Calculations on CaLa2Cu in P4/mmm with DFT-r2SCAN yield a closest La–Cu contact distance of 3.10 Å and a distance between nearest calcium atoms of 3.76 Å.
Calculations on Mg2Sr in Imma with DFT-r2SCAN yield a distance between nearest magnesium atoms of 3.07 Å and a closest Sr–Mg contact distance of 3.64 Å.